Calculated properties

r2SCAN meta-GGA run on Ba2RhPd3Ge4 [P-4m2] finished: volume-normalized absorption cross section of a small nanosphere in water (400–700 nm) = 30 μm²/μm³, volume-normalized absorption cross section of a small nanosphere in water (700–1350 nm) = 5.3 μm²/μm³
DFT-LDA run on AsNa2PS4 [P1, triclinic], +1% uniaxial strain along [001] finished: cell volume per atom = 21.1 Å³ per atom
DFT (PBEsol) run on γ-tungsten(VI) oxide, Al substituting for W (site 2 of 2), 1 in 8 finished: lattice constant a = 7.510 Å, unit-cell parameter b = 7.518 Å, unit cell dimension c = 10.71 Å, average distance from the impurity site to the 6 nearest atoms = 1.880 Å, relative change in volume per atom = -1.529 %
r2SCAN with HSE06 band edges run on Be5Se2Te3 [I-4m2, tetragonal], N substituting for Te, site 2c at 0 0.5 0.25 finished: trap level Et − Ev (0/-) = 0.11 eV, trap depth Ec − Et (0/-) = 2.55 eV
r2SCAN shifted to the HSE06 gap + spin-orbit coupling run on CsKTl2Te2 [P-3m1] finished: calculated absorption onset relative to the band gap = 0.44 eV, threshold energy for direct absorption of 10 per micrometer = 2.01 eV, absorption coefficient at 589 nm from direct transitions = 16 per μm, ideal solar cell efficiency for a 0.5 μm thick absorber with direct absorption only = 19.1 %
r2SCAN+U run on HfTaMoO6 [P-31c] finished: bandgap pressure coefficient αP = -12.7 meV/GPa, calculated derivative of the band gap with respect to ln V = 2.22 eV, calculated derivative of the smallest direct gap with respect to ln V = 1.92 eV, volume dependence of the magnetic moment, ∂ln m/∂ln V = 0.21, B = 176 GPa
r2SCAN meta-GGA run on MoCrCoIr [Pmmm] finished: Curie temp. = 970 K, mean-field transition temperature TMF = 1170 K, Weiss temperature θW = 311 K
PET-OMat-S (machine-learned potential) run on CaZn5P4 [P-3m1] finished: ΔHf = -0.38 eV per atom
r2SCAN+rVV10 run on Ce2Cs3PuSe6 [C2/m, monoclinic] finished: 5f-projected electron count per Pu site in the occupied bands = 5.3, VBM-referenced center of mass of the occupied Pu 5f partial DOS = -1.12 eV, 4p-projected electron count per Se site in the occupied bands = 4.8, VBM-referenced center of mass of the occupied Se 4p partial DOS = -2.65 eV
r2SCAN+rVV10 run on PbSnS3 [Pnma] finished: a-axis hole effective mass = 0.44 mₑ, b-axis hole effective mass = 0.63 mₑ, m*h,∥c = 2.2 mₑ
HSE06 hybrid DFT run on N3RuZr2 [P-3m1, trigonal], on the lattice of Zr2NbN3 finished: mean density of states in a window of roughly ±0.2 eV centred on EF = 0.238 states/eV per atom
r2SCAN meta-GGA run on AgPdSe4Sn [Imma, orthorhombic] finished: plasma energy = 2.53 eV, square root of the mean-square Fermi velocity = 4.19 ×10⁵ m/s, bulk resistivity × electron mean free path = 33.5 ×10⁻¹⁶ Ω m², smallest principal plasma frequency = 2.27 eV, highest plasma frequency ωp in any direction = 2.86 eV, resistivity–mean free path product along the best axis = 24.5 ×10⁻¹⁶ Ω m²